With MACE-MPA-0 (machine-learned potential), we obtain for Li2GaScO4 (I-4) (on the lattice of Li2GaAlO4) a lowest optical phonon at the zone centre (negative if imaginary) of 203.7 cm⁻¹.

Calculations on trigonal S<sub>6</sub>Sn<sub>2</sub>Ti (P-31m, No. 162) with r2SCAN+D3(BJ) yield a lowest optical phonon at the zone centre (negative if imaginary) of -71.80 cm⁻¹.

With PET-OMat-S (machine-learned potential), we obtain for monoclinic ordered Sn<sub>0.5</sub>Ge<sub>0.5</sub>Se<sub>2</sub> (C2, No. 5) a lowest optical phonon at the zone centre (negative if imaginary) of 41.99 cm⁻¹.

With PET-OMat-S (machine-learned potential), we obtain for tetragonal AuBaCd<sub>3</sub> (I4mm, No. 107) a lowest optical phonon at the zone centre (negative if imaginary) of 46.44 cm⁻¹.